{"compound": "LaYSeS", "space_group": "R3m", "method": "MS2", "conventional cell volume (hexagonal axes, 12 atoms) [Å³]": 292.0, "volume per atom [Å³]": 24.33}
{"compound": "Al6NP3Sb2", "space_group": "P3m1", "method": "MACE-MPA-0 (machine-learned potential)", "volume of the conventional unit cell (Z = 1) [Å³]": 258.8}
{"compound": "Ga4TeSe2S", "space_group": "Cm", "method": "r²SCAN+rVV10", "volume of the conventional unit cell [Å³]": 405.2, "number of atoms in the cell": 16}
{"compound": "TiMo5NiPt", "space_group": "Pmm2", "method": "DFT (r2SCAN)", "conventional cell volume [Å³]": 119.9, "number of formula units Z": 1, "volume per atom [Å³]": 14.99}
{"compound": "fluorite CeO2", "method": "DFT (r2SCAN)", "conventional cell volume (12 atoms) [Å³]": 160.8}
{"compound": "Ba4SbPCl2", "space_group": "P2/m", "method": "r²SCAN+rVV10", "cell volume (Z = 1) [Å³]": 296.3}
{"compound": "YFeCoGe2", "space_group": "I-4m2", "method": "DFT (r2SCAN)", "volume of the unit cell (Z = 2) [Å³]": 164.2}
{"compound": "MgSc2Mn", "space_group": "P4/mmm", "method": "DFT (PBEsol)", "volume of the unit cell (4 atoms) [Å³]": 77.00}
{"compound": "PdB2SiO6", "space_group": "R-3", "method": "DFT (r2SCAN)", "unit-cell volume (hexagonal axes) [Å³]": 263.8, "number of atoms in the cell": 30}
{"compound": "LaNiPdGa", "space_group": "P-6m2", "method": "DFT (r2SCAN)", "unit cell volume (Z = 2) [Å³]": 156.1}
{"compound": "hexagonal Gd2O3", "space_group": "P-3m1", "method": "DFT (PBEsol)", "unit-cell volume (5 atoms) [Å³]": 69.37}
{"compound": "HfNi4Au", "space_group": "F-43m", "method": "r²SCAN+rVV10", "cell volume (24 atoms) [Å³]": 304.1, "volume per atom [Å³]": 12.67}
{"compound": "AlTe", "space_group": "P63/mmc", "method": "r²SCAN+rVV10", "cell volume (8 atoms) [Å³]": 250.7}
{"compound": "Ga5Sb3N5As3", "space_group": "Pm", "method": "DFT (r2SCAN)", "unit cell volume (Z = 1) [Å³]": 281.9}
{"compound": "Co3Fe2Ni", "space_group": "Pmm2", "method": "DFT (PBEsol)", "cell volume V (Z = 1) [Å³]": 64.11, "volume per atom [Å³]": 10.69}
{"compound": "BaBi2Te4", "space_group": "R-3m", "method": "rVV10", "unit-cell volume (hexagonal axes, Z = 3) [Å³]": 804.7}